{"compound": "A15 GaMo3", "space_group": "Pm-3n", "method": "PBE", "unit cell volume (8 atoms) [Å³]": 122.6}
{"compound": "ordered BaPdTe0.75Se0.25", "space_group": "Imm2", "method": "PET-OMat-S (machine-learned potential)", "unit cell volume (24 atoms) [Å³]": 697.7}
{"compound": "Cu15K13Te14", "space_group": "P1", "method": "HSE06+D3", "unit cell volume [Å³]": 1102, "number of atoms in the cell": 42}
{"compound": "Al3CuTi12", "space_group": "P4/mmm", "method": "r2SCAN", "unit cell volume [Å³]": 261.6, "number of atoms in the cell": 16, "volume per atom [Å³]": 16.35}
{"compound": "Ac2YLaSb2", "space_group": "P-4m2", "method": "r2SCAN", "unit cell volume (6 atoms) [Å³]": 210.4, "volume per atom [Å³]": 35.06}
{"compound": "Cu2MgSe2", "space_group": "R-3m", "method": "HSE06", "unit cell volume (hexagonal axes, Z = 3) [Å³]": 273.8}
{"compound": "cubic AlP", "method": "r2SCAN", "unit cell volume (8 atoms) [Å³]": 163.9, "volume per atom [Å³]": 20.49}
{"compound": "TiLaNaO4", "space_group": "P4/nmm", "method": "PBEsol", "unit cell volume [Å³]": 184.4, "number of atoms in the cell": 14, "volume per atom [Å³]": 13.17}
{"compound": "Zn3Mn2V5", "space_group": "Pmma", "method": "r2SCAN", "unit cell volume [Å³]": 543.6, "number of atoms in the cell": 40}
{"compound": "FeZr2Hf4As2", "space_group": "Amm2", "method": "HSE06", "unit cell volume [Å³]": 339.8, "number of atoms in the cell": 18, "volume per atom [Å³]": 18.88}
{"compound": "Ti4CuN3", "space_group": "P6_3/mmc", "method": "r2SCAN", "unit cell volume (16 atoms) [Å³]": 175.2}
{"compound": "Zn6Pd3Ti2Zr", "space_group": "Imm2", "method": "r2SCAN+D3(BJ)", "unit cell volume [Å³]": 353.4, "number of atoms in the cell": 24}